First-principles data

Y3RhAl3Ge2 (#189) | PBEsol+DMFT (remark: doubtful: the k-mesh, or the interpolation on it, may be too coarse) | γ: 6.066 mJ/(mol K²)